Computed values

Q: What does PET-OMAD-S (machine-learned potential) give for SrO2 (C2/c)?
A: The unit cell volume is 176.9 Å³ and the number of formula units Z is 4.

Task: estimate the hybrid DFT (HSE06) result for Cu2HfTe3 (C2/m).
Answer: unit cell volume (24 atoms) 624.0 Å³

Task: estimate the r2SCAN+rVV10 result for Ta3Te5 (C2/m).
Answer: unit cell volume (Z = 16) 3393 Å³

Task: estimate the DFT (PBEsol) result for GaScO3 (Cm).
Answer: unit cell volume (20 atoms) 223.8 Å³ and volume per atom 11.19 Å³

Q: What does DFT (r2SCAN) give for VIrSi (F-43m)?
A: The unit cell volume is 186.4 Å³ and the number of atoms in the cell is 12.

Task: estimate the PBEsol+D3(BJ) result for CdHg4STe4 (Imm2).
Answer: unit cell volume 643.2 Å³, number of atoms in the cell 20 and volume per atom 32.16 Å³

Task: estimate the LAK result for low quartz (SiO2).
Answer: unit cell volume (9 atoms) 112.2 Å³ and volume per atom 12.46 Å³

Q: What does DFT (PBE) give for In2O3 (P-3m1)?
A: The unit cell volume (5 atoms) is 64.98 Å³.

Task: estimate the DFT (r2SCAN) result for MnBe2 (Fd-3m).
Answer: unit cell volume 224.6 Å³, number of formula units Z 8 and volume per atom 9.360 Å³

Q: What does r2SCANh give for CaZnO2 (Pnma)?
A: The unit cell volume (Z = 4) is 189.3 Å³ and the volume per atom is 11.83 Å³.

Task: estimate the DFT (LDA) result for GeBiSbTe4 (R3m).
Answer: unit cell volume (hexagonal axes) 637.9 Å³, number of atoms in the cell 21 and volume per atom 30.37 Å³

Q: What does DFT (r2SCAN) give for Cs2NaP7 (P1)?
A: The unit cell volume is 308.0 Å³ and the number of atoms in the cell is 10.

Q: What does PET-OMat-S+D3(BJ) (machine-learned potential) give for CdAl2Se4 (C2)?
A: The unit cell volume is 354.3 Å³, the number of formula units Z is 2 and the volume per atom is 25.31 Å³.

Task: estimate the r2SCAN+rVV10 result for CsCuF4 (I4/mcm).
Answer: unit cell volume (24 atoms) 445.9 Å³

Q: What does hybrid DFT (HSE06) give for TiPd3Zn2 (P4/mmm)?
A: The unit cell volume is 87.43 Å³ and the number of atoms in the cell is 6.

Q: What does DFT (PBEsol) give for KLiTaNbO6 (R3)?
A: The unit cell volume (hexagonal axes) is 372.9 Å³ and the number of atoms in the cell is 30.

Task: estimate the DFT (r2SCAN) result for Ca3Ir2Ge2 (Pbcm).
Answer: unit cell volume 603.1 Å³, number of atoms in the cell 28 and volume per atom 21.54 Å³

Q: What does r2SCAN+D3(BJ)-ATM give for Ga2PSb (I-42d)?
A: The unit cell volume is 381.5 Å³ and the number of formula units Z is 4.

Task: estimate the vdW-DF result for HfNbC2 (P4/mmm).
Answer: unit cell volume 48.88 Å³ and number of formula units Z 1

Task: estimate the Stillinger-Weber (force field) result for Hg2STe (P3m1).
Answer: unit cell volume 116.0 Å³, number of atoms in the cell 4 and volume per atom 29.01 Å³

Q: What does revPBE give for C15 HfV2 (Fd-3m)?
A: The unit cell volume (24 atoms) is 399.6 Å³.

Q: What does DFT (r2SCAN) give for CsBeAsO4 (Pna21)?
A: The unit cell volume (Z = 4) is 430.1 Å³ and the volume per atom is 15.36 Å³.

Task: estimate the MACE-MPA-0 (machine-learned potential) result for TiVCr2N4 (Pm).
Answer: unit cell volume 208.0 Å³ and number of formula units Z 3

Q: What does hybrid DFT (HSE06) give for AgCd2AlSe4 (Cm)?
A: The unit cell volume is 431.8 Å³ and the number of atoms in the cell is 16.

Q: What does SevenNet-0 (machine-learned potential) give for Hf2FeIr (Fm-3m)?
A: The unit cell volume is 267.6 Å³, the number of formula units Z is 4 and the volume per atom is 16.72 Å³.

Task: estimate the r2SCAN+rVV10 result for Sc5SiSe4 (I4/m).
Answer: unit cell volume (Z = 2) 405.2 Å³

Q: What does PET-OMat-S (machine-learned potential) give for Ba2TiO4 (I4/mmm)?
A: The unit cell volume (14 atoms) is 221.4 Å³.

Task: estimate the DFT (PBEsol) result for LaReZn2 (P4/mmm).
Answer: unit cell volume 72.84 Å³, number of atoms in the cell 4 and volume per atom 18.21 Å³

Q: What does MACE-MPA-0 (machine-learned potential) give for ZrSi7C8 (P3m1)?
A: The unit cell volume is 179.4 Å³ and the number of atoms in the cell is 16.

Task: estimate the DFT (PBE) result for RhCo (R-3m).
Answer: unit cell volume (hexagonal axes) 76.80 Å³ and number of formula units Z 3

Q: What does MACE-MPA-0 (machine-learned potential) give for CeOBiS2 (P4/nmm)?
A: The unit cell volume (Z = 2) is 220.3 Å³ and the volume per atom is 22.03 Å³.

Q: What does r2SCANh give for NaV3O7 (Pnma)?
A: The unit cell volume (44 atoms) is 549.6 Å³.